Simulation summary

We ran r2SCAN on Ag2 C1 O5 (space group Imm2) and found that its cell volume (16 atoms) is 255.2 Å³. We ran r2SCAN on Hf3Pb (space group I4/mmm) and found that its unit cell volume is 178.7 Å³ and its number of formula units Z is 2. When Al2 In1 N3 (space group P-3m1) is calculated with LDA, the cell volume V is 114.0 Å³, the number of formula units Z is 2 and the volume per atom is 9.502 Å³. We ran r²SCAN+rVV10 on hafnium ditelluride (space group P6<sub>3</sub>mc) and found that its unit cell volume (6 atoms) is 188.2 Å³. We ran EAM (force field) on Co1 Ni1 Pd1 (space group P3m1) and found that its volume of the unit cell (Z = 1) is 37.65 Å³. We ran PBEsol on Ga2 N1 P1 (space group P-3m1) and found that its volume of the unit cell (4 atoms) is 51.51 Å³ and its volume per atom is 12.88 Å³. We ran PBE+D3(BJ) on SnSSe (space group P2/m) and found that its conventional cell volume (6 atoms) is 144.6 Å³. We ran r2SCAN on Ca1 Mg2 Pd2 (space group P4/mbm) and found that its conventional cell volume is 190.7 Å³ and its number of atoms in the cell is 10. When Ge1 Ru2 Zn1 (space group P4/mmm) is calculated with r2SCAN, the unit cell volume is 54.05 Å³, the number of atoms in the cell is 4 and the volume per atom is 13.51 Å³. When LiOH·H<sub>2</sub>O (space group Pma2) is calculated with rev-vdW-DF2, the cell volume is 86.40 Å³, the number of atoms in the cell is 12 and the volume per atom is 7.200 Å³. When Cl2 O1 Pd1 Pt1 (space group C2/c) is calculated with r2SCAN, the unit-cell volume (20 atoms) is 408.7 Å³. When zinc-blende mercury selenide (space group F-43m) is calculated with PBE, the unit-cell volume (Z = 4) is 246.0 Å³. We ran HSE06 on sodium chromate (space group I-42m) and found that its volume of the conventional unit cell is 247.1 Å³, its number of formula units Z is 2 and its volume per atom is 17.65 Å³. When In2 Ir1 Mg4 Pd1 (space group P-6m2) is calculated with SG4, the volume of the unit cell (8 atoms) is 154.4 Å³. We ran r2SCAN on Hg1 Zr5 (space group P4/mmm) and found that its cell volume V (Z = 1) is 136.1 Å³. When Ca1 Mg1 O2 (space group R-3m) is calculated with PBE, the cell volume (hexagonal axes, Z = 3) is 143.8 Å³ and the volume per atom is 11.99 Å³. When hexagonal Mn5Si3 (space group P63/mcm) is calculated with PBE+D3, the unit-cell volume (Z = 2) is 178.7 Å³. We ran r2SCAN on Cs2 O7 P2 Rb2 (space group C2/m) and found that its volume of the conventional unit cell (Z = 2) is 493.0 Å³ and its volume per atom is 18.96 Å³. When Cu1 Tc4 Ti5 (space group P4/mmm) is calculated with r2SCAN, the unit cell volume is 147.2 Å³, the number of formula units Z is 1 and the volume per atom is 14.72 Å³. We ran PBEsol on LiMgSn (space group P63/mmc) and found that its unit cell volume is 129.2 Å³ and its number of atoms in the cell is 6. We ran r²SCAN+D3(BJ) on C<sub>5</sub>H<sub>8</sub>O<sub>3</sub>S<sub>2</sub> (space group P2<sub>1</sub>/c) and found that its volume of the unit cell (72 atoms) is 778.3 Å³. We ran PET-OMAD-S (machine-learned potential) on Cd2 Mg6 S7 Se1 (space group Cm) and found that its conventional cell volume (32 atoms) is 752.7 Å³. We ran HSE06 on C1 Cd2 N2 S1 (space group P-4m2) and found that its volume of the unit cell (Z = 1) is 120.8 Å³. We ran r²SCAN+rVV10 on SrGa2Bi (space group P21/m) and found that its cell volume V (Z = 2) is 211.8 Å³ and its volume per atom is 26.48 Å³.